DFT results

Compound	Space group	Theory	Result
La2Rh4CoNiB2	No. 139	SevenNet-l3i5 (machine-learned potential)	cell volume V (Z = 2) 302.1 Å³
ScBi3Ti2O9	No. 12	MACE-MPA-0 (machine-learned potential)	cell volume V (30 atoms) 410.1 Å³
Tc2FeGa3	No. 123	DFT-r2SCAN	cell volume V (Z = 1) 82.74 Å³
MoPtSe2Te2	No. 164	r2SCAN+rVV10	cell volume V 143.6 Å³; number of atoms in the cell 6
Y2ZrGeTe6	No. 5	r2SCAN+rVV10	cell volume V (40 atoms) 1317 Å³
Mg4Ir7Si6	No. 229	DFT-r2SCAN	cell volume V 503.5 Å³; number of formula units Z 2
RbAgNb2O6	No. 160	DFT-r2SCAN	cell volume V (hexagonal axes) 392.7 Å³; number of formula units Z 3
PtCu5	C2/m	MEAM (force field)	cell volume V (12 atoms) 149.5 Å³
Ni2FeSe6	No. 12	r2SCAN+rVV10	cell volume V (18 atoms) 333.5 Å³
Gd2Mn2O7	P21	DFT-r2SCAN	cell volume V (44 atoms) 492.4 Å³; volume per atom 11.19 Å³
B2 CoFe	No. 221	MEAM (force field)	cell volume V 23.36 Å³; number of atoms in the cell 2
TiRuGe	No. 187	OFR2	cell volume V 44.56 Å³; number of atoms in the cell 3